CaFe3N3 (P2_1/m) by r2SCAN -> modulus of rigidity (G) 71.5 GPa, Young's modulus E 174 GPa, Poisson's ratio 0.22, density ρ 5.08 g cm⁻³, hydrostatic bulk modulus 102 GPa, universal anisotropy index (5G_V/GR + KV/KR − 6) 0.17
Rh3Zn2Si2 (R-3m) by r2SCAN -> modulus of rigidity (G) 57.3 GPa, Young's modulus E 155 GPa, Poisson's ratio 0.35, density ρ 8.37 g cm⁻³, hydrostatic bulk modulus 175 GPa, universal anisotropy index (5G_V/GR + KV/KR − 6) 0.19
LiCe2HO3 (Immm) by r2SCAN -> modulus of rigidity (G) 75.5 GPa, Young's modulus E 190 GPa, Poisson's ratio 0.26, density ρ 6.70 g cm⁻³, hydrostatic bulk modulus 130 GPa
Zr2IrAl3 (P6_3/mmc) by r2SCAN -> modulus of rigidity (G) 97 GPa, Young's modulus E 240 GPa
potassium fluoroselenite (KSeO2F) (P2_1/m) by r2SCAN -> modulus of rigidity (G) 11.1 GPa, Young's modulus E 28.3 GPa, Poisson's ratio 0.27, density ρ 3.06 g cm⁻³, hydrostatic bulk modulus 19.8 GPa, universal anisotropy index (5G_V/GR + KV/KR − 6) 0.89
Ti3CoIr2GaAl2 (Amm2) by r2SCAN -> modulus of rigidity (G) 87.7 GPa, Young's modulus E 227 GPa, Poisson's ratio 0.30, density ρ 9.00 g cm⁻³, hydrostatic bulk modulus 185 GPa, universal anisotropy index (5G_V/GR + KV/KR − 6) 0.08
Sc5Sn2As (I4/mcm) by r2SCAN -> modulus of rigidity (G) 33.7 GPa, Young's modulus E 87.7 GPa, Poisson's ratio 0.30, density ρ 4.99 g cm⁻³, hydrostatic bulk modulus 71.9 GPa
MgNi (Pm-3m) by r2SCAN -> modulus of rigidity (G) 51 GPa, Young's modulus E 131 GPa
Zr6NiAu2 (P-62m) by r2SCAN -> modulus of rigidity (G) 25.3 GPa, Young's modulus E 71.1 GPa, Poisson's ratio 0.40, density ρ 9.10 g cm⁻³, hydrostatic bulk modulus 121 GPa, universal anisotropy index (5G_V/GR + KV/KR − 6) 0.26
MnCoPtGa (F-43m) by r2SCAN -> modulus of rigidity (G) 72.5 GPa, Young's modulus E 192 GPa, Poisson's ratio 0.32, density ρ 11.8 g cm⁻³, hydrostatic bulk modulus 181 GPa, universal anisotropy index (5G_V/GR + KV/KR − 6) 1.6
Sc2Ir3Si (R-3m) by r2SCAN -> modulus of rigidity (G) 95.2 GPa, Young's modulus E 248 GPa, Poisson's ratio 0.30, density ρ 12.1 g cm⁻³, hydrostatic bulk modulus 212 GPa, universal anisotropy index (5G_V/GR + KV/KR − 6) 0.76
Mn2WAl (Fm-3m) by r2SCAN -> modulus of rigidity (G) 80.0 GPa, Young's modulus E 204 GPa, Poisson's ratio 0.27, density ρ 9.34 g cm⁻³, hydrostatic bulk modulus 150 GPa, universal anisotropy index (5G_V/GR + KV/KR − 6) 2.3
Y4Ir3Ge (Pmm2) by r2SCAN -> modulus of rigidity (G) 31.2 GPa, Young's modulus E 85.1 GPa, Poisson's ratio 0.37, density ρ 9.54 g cm⁻³, hydrostatic bulk modulus 104 GPa, universal anisotropy index (5G_V/GR + KV/KR − 6) 2.3
Zn2SnSiAs4 (I-4) by r2SCAN -> modulus of rigidity (G) 40.9 GPa, Young's modulus E 102 GPa, Poisson's ratio 0.25, density ρ 5.14 g cm⁻³, hydrostatic bulk modulus 68.8 GPa, universal anisotropy index (5G_V/GR + KV/KR − 6) 0.52
TiV2O4 (Imma) by r2SCAN+U -> modulus of rigidity (G) 60 GPa, Young's modulus E 164 GPa
Ti2Ru4SnSi (P4/mmm) by r2SCAN -> modulus of rigidity (G) 135 GPa, Young's modulus E 343 GPa
Hf8RuTe6 (Pmmn) by r2SCAN -> modulus of rigidity (G) 38.8 GPa, Young's modulus E 97.1 GPa, Poisson's ratio 0.25, density ρ 10 g cm⁻³, hydrostatic bulk modulus 64.3 GPa, universal anisotropy index (5G_V/GR + KV/KR − 6) 0.28
ScNi (Cmcm) by r2SCAN -> modulus of rigidity (G) 30.0 GPa, Young's modulus E 82.0 GPa, Poisson's ratio 0.37, density ρ 5.28 g cm⁻³, hydrostatic bulk modulus 98.4 GPa, universal anisotropy index (5G_V/GR + KV/KR − 6) 0.88
Mg5Ag3 (I4/mcm) by r2SCAN -> modulus of rigidity (G) 33.3 GPa, Young's modulus E 84.2 GPa, Poisson's ratio 0.27, density ρ 4.78 g cm⁻³, hydrostatic bulk modulus 59.9 GPa, universal anisotropy index (5G_V/GR + KV/KR − 6) 0.95
Na6Ga3Al3Te4O24 (I-43d) by r2SCAN -> modulus of rigidity (G) 69 GPa, Young's modulus E 173 GPa
Cu2TiS3 (C2/m) by r2SCAN -> modulus of rigidity (G) 30.3 GPa, Young's modulus E 78.8 GPa, Poisson's ratio 0.30, density ρ 4.38 g cm⁻³, hydrostatic bulk modulus 59.4 GPa, universal anisotropy index (5G_V/GR + KV/KR − 6) 0.79
K3FeAs2O6 (P-3m1) by r2SCAN+U -> modulus of rigidity (G) 35 GPa, Young's modulus E 87 GPa
TiNi2Cu (Pmmn) by r2SCAN -> modulus of rigidity (G) 71.3 GPa, Young's modulus E 191 GPa, Poisson's ratio 0.34, density ρ 8.05 g cm⁻³, hydrostatic bulk modulus 194 GPa, universal anisotropy index (5G_V/GR + KV/KR − 6) 0.45
Al2VO(BO3)2 (R32) by r2SCAN+U -> modulus of rigidity (G) 46.6 GPa, Young's modulus E 124 GPa, Poisson's ratio 0.33, density ρ 2.74 g cm⁻³, hydrostatic bulk modulus 119 GPa, universal anisotropy index (5G_V/GR + KV/KR − 6) 2.3
Ba2BeP2 (Ibam) by r2SCAN -> modulus of rigidity (G) 23 GPa, Young's modulus E 59 GPa
MgMnAu2 (Fm-3m) by r2SCAN -> modulus of rigidity (G) 33.8 GPa, Young's modulus E 91.6 GPa, Poisson's ratio 0.36, density ρ 11.6 g cm⁻³, hydrostatic bulk modulus 106 GPa, universal anisotropy index (5G_V/GR + KV/KR − 6) 4.0
C14H11BrO2S (P2_1) by r2SCAN+rVV10 -> modulus of rigidity (G) 5.5 GPa, Young's modulus E 14.7 GPa, Poisson's ratio 0.32, density ρ 1.78 g cm⁻³, hydrostatic bulk modulus 12.9 GPa, universal anisotropy index (5G_V/GR + KV/KR − 6) 2.2
Sc2ZrCu (P4/mmm) by r2SCAN -> modulus of rigidity (G) 40.1 GPa, Young's modulus E 103 GPa, Poisson's ratio 0.29, density ρ 4.98 g cm⁻³, hydrostatic bulk modulus 79.8 GPa, universal anisotropy index (5G_V/GR + KV/KR − 6) 0.33
Ba2LaReO6 (Fm-3m) by r2SCAN -> modulus of rigidity (G) 42.4 GPa, Young's modulus E 115 GPa, Poisson's ratio 0.36, density ρ 7.22 g cm⁻³, hydrostatic bulk modulus 138 GPa, universal anisotropy index (5G_V/GR + KV/KR − 6) 1.3
KTaP2O6(P2O7) (P2_12_12_1) by r2SCAN -> modulus of rigidity (G) 34.3 GPa, Young's modulus E 77.1 GPa, Poisson's ratio 0.12, density ρ 3.41 g cm⁻³, hydrostatic bulk modulus 29.1 GPa, universal anisotropy index (5G_V/GR + KV/KR − 6) 1.9
MgIrCuZn (Pmmm) by r2SCAN -> modulus of rigidity (G) 66.9 GPa, Young's modulus E 175 GPa, Poisson's ratio 0.30, density ρ 10.4 g cm⁻³, hydrostatic bulk modulus 149 GPa, universal anisotropy index (5G_V/GR + KV/KR − 6) 1.2
BaCaGdBiO6 (P-1) by r2SCAN -> modulus of rigidity (G) 55 GPa, Young's modulus E 145 GPa